First-principles data

crystal & symmetry & system & method & (-1/0) charge transition level above the VBM [eV] & (-1/0) charge transition level below the CBM [eV] \\
\hline
chalcopyrite AgInS2 & I-42d & Ag vacancy & HSE06 & 0.08 & 1.45 \\